Computed values

Sc6WO12 (R-3), W vacancy by r2SCAN with HSE06 band edges => no. of unpaired electrons for defect charge +4 0.00, no. of unpaired electrons for defect charge +3 1, no. of unpaired electrons for defect charge +2 0.00, no. of unpaired electrons for defect charge -1 1, no. of unpaired electrons for defect charge -2 0.00, no. of unpaired electrons for defect charge -6 0.00